DFT results

Crystal; Symmetry; Method; Wavelength of the dip in R(λ) [nm]; Reflectivity at the bottom of the spectral dip [%]
Sr₄Pd₃P; Pmm2; r2SCAN; 510; 36
ZrInAl₂; P4/mmm; r2SCAN; 610; 44
La₃GeS₂; P3̄m1; r²SCAN+rVV10; 430; 25
Cu₅Sb₂; Ibam; r2SCAN; 720; 54
ScHf₂N₃; P3̄m1; r2SCAN; 420; 4
Ca2Pd4AlSn3; P-4m2; r2SCAN; 620; 64
La₂Ir₄AgGe₃; P4̄m2; r2SCAN; 520; 47
SrCo₄Al₈; I4/mmm; r2SCAN; 550; 45
ScMgRhIn3; Pmma; r2SCAN; 410; 54
Sr3Nb4O12; Im-3; r2SCAN; 600; 0.0
Sc₄Ir₂PdZn; R3̄m; r2SCAN; 420; 32
rhombohedral nickel carbide; -; r2SCAN; 440; 42
LaYAl4; F-43m; r2SCAN; 410; 53
cubic Laves phase CePt₂; -; r2SCAN; 520; 53
Y₂Ga₂GeSi; Amm2; r2SCAN; 560; 55
YNb₂Ru₂; I4/mmm; r2SCAN; 510; 46